{"formula": "TaMoN₂", "sg": "P6̄m2", "case": "at the lattice parameters of VMoN₂", "xc": "DFT (r2SCAN)", "mean distance to the nearest neighbour [Å]": 2.111, "mean distance from the Ta site to its 6 nearest neighbours [Å]": 2.130}
{"formula": "CsFe₂AuO₅", "sg": "Cmme", "xc": "r²SCAN+U", "volume [Å³ per atom]": 16}